We ran HSE06 on Sr5N2Se2 in C2/m, monoclinic and found that its shortest distance from Se to its first shell of neighbours is 3.050 Å and its longest distance from Se to its first shell of neighbours is 3.240 Å.

When Be2HgZnSe4 in Cm, monoclinic is calculated with r²SCAN, the shortest distance from Se to its first shell of neighbours is 2.193 Å and the longest distance from Se to its first shell of neighbours is 2.618 Å.